First-principles data

| formula | space group | method | result |
|---|---|---|---|
| Sn3Y4 | I-43d | r²SCAN | Fermi-level DOS projected onto Y 4d orbitals (per eV per Y atom) 0.16; Fermi-level DOS projected onto Sn 5s orbitals (per eV per Sn atom) 0.001; Fermi-level DOS projected onto Sn 5p orbitals (per eV per Sn atom) 0.008 |
| VNbCP | P-6m2 | r²SCAN | Fermi-level DOS projected onto Nb 4d orbitals (per eV per Nb atom) 0.43; Fermi-level DOS projected onto V 3d orbitals (per eV per V atom) 0.82; Fermi-level DOS projected onto C 2p orbitals (per eV per C atom) 0.075; Fermi-level DOS projected onto P 3p orbitals (per eV per P atom) 0.096 |
| Tl11K8 | R-3c | r²SCAN | Fermi-level DOS projected onto Tl 6s orbitals (per eV per Tl atom) 0.043; Fermi-level DOS projected onto Tl 6p orbitals (per eV per Tl atom) 0.39 |
| magnesium silicide | P4/nmm | r²SCAN | Fermi-level DOS projected onto Si 3p orbitals (per eV per Si atom) 0.56 |
| NiCaGeH | P4/nmm | r²SCAN | Fermi-level DOS projected onto Ca 3d orbitals (per eV per Ca atom) 0.17; Fermi-level DOS projected onto Ni 3d orbitals (per eV per Ni atom) 0.57; Fermi-level DOS projected onto Ge 4s orbitals (per eV per Ge atom) 0.018; Fermi-level DOS projected onto Ge 4p orbitals (per eV per Ge atom) 0.43; Fermi-level DOS projected onto H 1s orbitals (per eV per H atom) 0.011 |
| AuPdMg6 | I4/mmm | r²SCAN | Fermi-level DOS projected onto Pd 4d orbitals (per eV per Pd atom) 0.11; Fermi-level DOS projected onto Au 5d orbitals (per eV per Au atom) 0.035 |
| EuBN2 | R-3c | r²SCAN | Fermi-level DOS projected onto Eu 5d orbitals (per eV per Eu atom) 0.039; Fermi-level DOS projected onto Eu 4f orbitals (per eV per Eu atom) 0.78; Fermi-level DOS projected onto B 2p orbitals (per eV per B atom) 0.008; Fermi-level DOS projected onto N 2p orbitals (per eV per N atom) 0.12 |
| InPtPd6 | C2/m | r²SCAN | Fermi-level DOS projected onto Pd 4d orbitals (per eV per Pd atom) 0.93; Fermi-level DOS projected onto Pt 5d orbitals (per eV per Pt atom) 1.51; Fermi-level DOS projected onto In 5s orbitals (per eV per In atom) 0.049; Fermi-level DOS projected onto In 5p orbitals (per eV per In atom) 0.22 |
| PdPu | Pnma | r²SCAN | Fermi-level DOS projected onto Pu 6d orbitals (per eV per Pu atom) 0.69; Fermi-level DOS projected onto Pu 5f orbitals (per eV per Pu atom) 1.33; Fermi-level DOS projected onto Pd 4d orbitals (per eV per Pd atom) 0.13 |
| Zn11PtSr | C2/m | r²SCAN | Fermi-level DOS projected onto Sr 4d orbitals (per eV per Sr atom) 0.88; Fermi-level DOS projected onto Pt 5d orbitals (per eV per Pt atom) 0.28; Fermi-level DOS projected onto Zn 3d orbitals (per eV per Zn atom) 0.008 |
| Ti4Zr2C3As3 | C2/c | r²SCAN | Fermi-level DOS projected onto Zr 4d orbitals (per eV per Zr atom) 0.75; Fermi-level DOS projected onto Ti 3d orbitals (per eV per Ti atom) 1.05; Fermi-level DOS projected onto C 2p orbitals (per eV per C atom) 0.17; Fermi-level DOS projected onto As 4s orbitals (per eV per As atom) 0.017; Fermi-level DOS projected onto As 4p orbitals (per eV per As atom) 0.63 |
| Co7Ir | Fm-3m | r²SCAN | Fermi-level DOS projected onto Co 3d orbitals (per eV per Co atom) 0.59; Fermi-level DOS projected onto Ir 5d orbitals (per eV per Ir atom) 0.49 |
| Ti3MgN | Cmcm | r²SCAN | Fermi-level DOS projected onto Ti 3d orbitals (per eV per Ti atom) 0.84; Fermi-level DOS projected onto N 2p orbitals (per eV per N atom) 0.035 |
| Hf2Ta4Al3C3 | C2/c | r²SCAN | Fermi-level DOS projected onto Hf 5d orbitals (per eV per Hf atom) 0.39; Fermi-level DOS projected onto Ta 5d orbitals (per eV per Ta atom) 0.51; Fermi-level DOS projected onto Al 3p orbitals (per eV per Al atom) 0.12; Fermi-level DOS projected onto C 2p orbitals (per eV per C atom) 0.066 |
| Bi2Sc5As2 | Cmce | r²SCAN | Fermi-level DOS projected onto Sc 3d orbitals (per eV per Sc atom) 0.92; Fermi-level DOS projected onto Bi 6s orbitals (per eV per Bi atom) 0.008; Fermi-level DOS projected onto Bi 6p orbitals (per eV per Bi atom) 0.084; Fermi-level DOS projected onto As 4s orbitals (per eV per As atom) 0.009; Fermi-level DOS projected onto As 4p orbitals (per eV per As atom) 0.065 |
| Sn2Ni4SrBa | P-6m2 | r²SCAN | Fermi-level DOS projected onto Ba 5d orbitals (per eV per Ba atom) 0.45; Fermi-level DOS projected onto Sr 4d orbitals (per eV per Sr atom) 0.28; Fermi-level DOS projected onto Ni 3d orbitals (per eV per Ni atom) 0.72; Fermi-level DOS projected onto Sn 5s orbitals (per eV per Sn atom) 0.025; Fermi-level DOS projected onto Sn 5p orbitals (per eV per Sn atom) 0.53 |